Calculated properties

With GGA-PBEsol, we obtain for rocksalt MgS a conventional cell volume of 138.9 Å³, a number of formula units Z of 4 and a volume per atom of 17.36 Å³. With PET-OMAD-S (machine-learned potential), we obtain for AgCuGaInTe4 (space group I-4, #82) a conventional cell volume (16 atoms) of 477.8 Å³.